First-principles data

At the r2SCAN meta-GGA level, TlYIn2O6 (space group R3) shows a m*<sub>DOS</sub> (electrons) of 0.26 m_0, a N<sub>C</sub> (300 K) of 3.3e+18 per cm³, an energy of the next conduction band above the lowest one of 3.49 eV, an effective mass of holes of 3.3 m_0, an effective hole mass for density of states calculations of 7.4 m_0 and a 300 K effective density of valence-band states N<sub>V</sub> of 5e+20 per cm³.
At the r2SCAN+U level, triclinic potassium manganese(II) phosphate (space group #2) shows a m*<sub>DOS</sub> (electrons) of 0.53 m_0, a N<sub>C</sub> (300 K) of 9.7e+18 per cm³, an E(next same-spin CB) − E(lowest CB) of 1.26 eV, an effective mass of holes of 20 m_0, an effective hole mass for density of states calculations of 11 m_0 and a 300 K effective density of valence-band states N<sub>V</sub> of 9.2e+20 per cm³.
At the r2SCAN meta-GGA level, Mg2CdZnS4 (space group I-42m) shows a m*<sub>DOS</sub> (electrons) of 0.24 m_0, a N<sub>C</sub> (300 K) of 2.9e+18 per cm³, an energy of the next conduction band above the lowest one of 1.09 eV, an effective mass of holes of 1.2 m_0, an effective hole mass for density of states calculations of 2.8 m_0 and a 300 K effective density of valence-band states N<sub>V</sub> of 1.1e+20 per cm³.
At the r2SCAN+rVV10 level, CdMgSe<sub>2</sub> (space group Cm, monoclinic) shows a m*<sub>DOS</sub> (electrons) of 0.17 m_0, a N<sub>C</sub> (300 K) of 1.8e+18 per cm³, an energy of the next conduction band above the lowest one of 1.10 eV, an effective mass of holes of 1.3 m_0, an effective hole mass for density of states calculations of 2.0 m_0 and a 300 K effective density of valence-band states N<sub>V</sub> of 7.1e+19 per cm³.
At the r2SCAN+U+rVV10 level, Fe<sub>3</sub>H<sub>10</sub>NO<sub>14</sub>S<sub>2</sub> (space group C2, monoclinic) shows a m*<sub>DOS</sub> (electrons) of 18 m_0, a N<sub>C</sub> (300 K) of 2e+21 per cm³, an E(next same-spin CB) − E(lowest CB) of 0.02 eV, an effective mass of holes of 9.7 m_0, an in-plane hole mass of 6.5 m_0 and an effective hole mass for density of states calculations of 9.6 m_0.
According to r2SCAN+U, O<sub>5</sub>VY<sub>2</sub> (space group P2<sub>1</sub>2<sub>1</sub>2<sub>1</sub>, orthorhombic) has a m*<sub>DOS</sub> (electrons) of 6.4 m_0, a N<sub>C</sub> (300 K) of 4e+20 per cm³, an E(next same-spin CB) − E(lowest CB) of 0.00 eV, a spin splitting between the conduction band edges of 0.73 eV, an effective mass of holes of 8.0 m_0 and an effective hole mass for density of states calculations of 7.5 m_0.
At the r2SCAN+rVV10 level, AgO<sub>2</sub>Rb<sub>5</sub>S (space group P4/mmm, tetragonal) shows a m*<sub>DOS</sub> (electrons) of 2.0 m_0, a N<sub>C</sub> (300 K) of 7.2e+19 per cm³, an energy of the next conduction band above the lowest one of 1.62 eV, an effective mass of holes of 2.5 m_0, an effective hole mass for density of states calculations of 7.4 m_0 and a 300 K effective density of valence-band states N<sub>V</sub> of 5e+20 per cm³.
At the r2SCAN+rVV10 level, monoclinic CdTlPS4 (space group P2_1/m) shows a m*<sub>DOS</sub> (electrons) of 0.42 m_0, a N<sub>C</sub> (300 K) of 6.9e+18 per cm³, an energy of the next conduction band above the lowest one of 0.99 eV, an effective mass of holes of 0.86 m_0, an effective hole mass for density of states calculations of 1.7 m_0 and a 300 K effective density of valence-band states N<sub>V</sub> of 5.4e+19 per cm³.
At the r2SCAN+rVV10 level, Ba4SbPCl2 (space group P2/m) shows a m*<sub>DOS</sub> (electrons) of 0.98 m_0, a N<sub>C</sub> (300 K) of 2.4e+19 per cm³, an energy of the next conduction band above the lowest one of 0.00 eV, an effective mass of holes of 1.2 m_0, an effective hole mass for density of states calculations of 2.8 m_0 and a 300 K effective density of valence-band states N<sub>V</sub> of 1.2e+20 per cm³.
At the r2SCAN meta-GGA level, Li<sub>3</sub>PmS<sub>6</sub>Sc<sub>2</sub> (space group C2/m, monoclinic) shows a m*<sub>DOS</sub> (electrons) of 1.2 m_0, a N<sub>C</sub> (300 K) of 3.4e+19 per cm³, an energy of the next conduction band above the lowest one of 0.38 eV, an effective mass of holes of 0.94 m_0, an effective hole mass for density of states calculations of 2.8 m_0 and a 300 K effective density of valence-band states N<sub>V</sub> of 1.2e+20 per cm³.
At the r2SCAN+U level, F<sub>6</sub>K<sub>2</sub>NiTl (space group R-3, rhombohedral) shows a m*<sub>DOS</sub> (electrons) of 1.3 m_0, a N<sub>C</sub> (300 K) of 3.5e+19 per cm³, an E(next same-spin CB) − E(lowest CB) of 0.00 eV, an effective mass of holes of 2.7 m_0, an effective hole mass for density of states calculations of 3.8 m_0 and a 300 K effective density of valence-band states N<sub>V</sub> of 1.9e+20 per cm³.
According to r2SCAN+U, Co<sub>3</sub>F<sub>8</sub>Li<sub>2</sub> (space group C2/m, monoclinic) has a m*<sub>DOS</sub> (electrons) of 25 m_0, a N<sub>C</sub> (300 K) of 3.2e+21 per cm³, an E(next same-spin CB) − E(lowest CB) of 0.10 eV, a spin splitting between the conduction band edges of 0.63 eV, an effective mass of holes of 14 m_0 and an effective hole mass for density of states calculations of 11 m_0.